{"formula": "Hf2TiN3", "sg": "I4/mmm", "xc": "r2SCAN+DMFT at 600 K, paramagnetic", "DMFT mass renormalization": 1.19, "instantaneous on-site magnetic moment m_inst (DMFT) [μ_B]": 1.464, "DMFT spectral gap in the paramagnetic state [eV]": 0.0}